Computed values

| Formula | Symmetry | Case | measured | Method | Result |
|---|---|---|---|---|---|
| cubic NiF$_2$ (nickel fluoride) | Pa$\bar{3}$, #205 | - | NiF2 (P42/mnm): heat capacity = 64.03 J/(mol K) (298.15 K) | a learned potential, harmonic, at constant volume, without any electrons' part, on a structure that the potential relaxed and DFT didn't | harmonic heat capacity at 298 K by a learned potential 61.8 J/(mol K) |
| tetragonal Ru$_5$TaTi$_4$ | P4/mmm, #123 | - | - | r²SCAN | energy above the convex hull 9 meV/atom; crystal binding energy relative to isolated atoms 6.57 eV atom⁻¹; total density of states (TDOS) at E$_F$ 0.30 per eV per atom; Sommerfeld constant without mass enhancement 7.1 mJ/(mol K²); ρ$_{calc}$ 9.94 g/cc; SOC-corrected formation energy -0.756 eV atom⁻¹ |
| monoclinic C$_4$RuSr$_3$ | C2/m, #12 | - | - | r²SCAN | energy above the convex hull 47 meV/atom; crystal binding energy relative to isolated atoms 5.36 eV atom⁻¹; total density of states (TDOS) at E$_F$ 0.12 per eV per atom; Sommerfeld constant without mass enhancement 2.32 mJ/(mol K²); ρ$_{calc}$ 4.59 g/cc |
| trigonal Cd$_3$Cu$_3$S$_2$Se$_4$ | P$\bar{3}$m1, #164 | - | - | PBEsol+DMFT | γ$_{el}$ 10.80 mJ/(mol K²) |
| UNi₄Zn | F-43m, No. 216 | - | - | r²SCAN | energy above the convex hull 0.0 meV/atom; crystal binding energy relative to isolated atoms 4.52 eV atom⁻¹; total density of states (TDOS) at E$_F$ 1.06 per eV per atom; Sommerfeld constant without mass enhancement 15.00 mJ/(mol K²); ρ$_{calc}$ 11.2 g/cc; SOC-corrected formation energy -0.295 eV atom⁻¹ |
| tetragonal Ge$_2$Lu$_2$Mg | P4/mbm, #127 | - | - | r²SCAN | energy above the convex hull 0.0 meV/atom; crystal binding energy relative to isolated atoms 4.41 eV atom⁻¹; total density of states (TDOS) at E$_F$ 0.24 per eV per atom; Sommerfeld constant without mass enhancement 2.80 mJ/(mol K²); ρ$_{calc}$ 8.27 g/cc |
| orthorhombic MoPt$_4$W | Pmmm, #47 | 1/1 superlattice | - | PBEsol+DMFT | γ$_{el}$ 8.562 mJ/(mol K²) |
| Ni2CoSe4 | Cm | - | - | r²SCAN | energy above the convex hull 56 meV/atom; crystal binding energy relative to isolated atoms 3.77 eV atom⁻¹; total density of states (TDOS) at E$_F$ 0.43 per eV per atom; Sommerfeld constant without mass enhancement 7.14 mJ/(mol K²); ρ$_{calc}$ 6.95 g/cc |